With r²SCAN+U, we obtain for AcBiCr2O6 [R3] a closest Cr–O contact distance of 1.97 Å, a closest Bi–O contact distance of 2.35 Å and a closest Ac–O contact distance of 2.55 Å.
Calculations on AsOF [Cc] with r²SCAN+rVV10 yield a closest As–O contact distance of 1.77 Å and a closest As–F contact distance of 1.78 Å.
With r2SCAN meta-GGA, we obtain for In₂Mg₆Sr [P4/mmm, tetragonal] a dNN(In–In) of 2.84 Å, a closest Mg–In contact distance of 2.90 Å, a dNN(Mg–Mg) of 3.16 Å and a closest Sr–In contact distance of 3.63 Å.
With r2SCAN meta-GGA, we obtain for SrPd2AsP [I4mm] a closest As–P contact distance of 2.40 Å, a closest Pd–P contact distance of 2.46 Å and a closest Sr–As contact distance of 3.25 Å.